{"compound": "orthorhombic Zr₃MgO", "space_group": "Cmcm, orthorhombic", "method": "DFT-r2SCAN", "volume of the conventional unit cell [Å³]": 370.2, "number of atoms in the cell": 20}
{"compound": "sudburyite (PdSb)", "space_group": "P63/mmc", "method": "DFT-r2SCAN", "volume of the conventional unit cell [Å³]": 82.45, "number of formula units Z": 2}
{"compound": "cubic Ru₂₇WSi₂₆", "space_group": "Pm3̄m, cubic", "method": "DFT-r2SCAN", "volume of the conventional unit cell (Z = 1) [Å³]": 675.5}
{"compound": "rhombohedral Mn₃NiCuO₈", "space_group": "R3m, rhombohedral", "method": "r²SCAN+U", "volume of the conventional unit cell (hexagonal axes, Z = 3) [Å³]": 413.4}
{"compound": "rhombohedral NpCoF₆", "space_group": "R3̄m, rhombohedral", "method": "r²SCAN+U", "volume of the conventional unit cell (hexagonal axes) [Å³]": 445.0, "number of atoms in the cell": 24, "volume per atom [Å³]": 18.54}
{"compound": "tetragonal WSiAs", "space_group": "P4/nmm, tetragonal", "method": "DFT-r2SCAN", "volume of the conventional unit cell (6 atoms) [Å³]": 92.52}
{"compound": "SnSSe", "space_group": "P2/m", "method": "r²SCAN+D3(BJ)", "volume of the conventional unit cell (12 atoms) [Å³]": 296.9}
{"compound": "InGaPSb", "space_group": "Pmm2", "method": "SevenNet-l3i5 (machine-learned potential)", "volume of the conventional unit cell [Å³]": 111.9, "number of atoms in the cell": 4}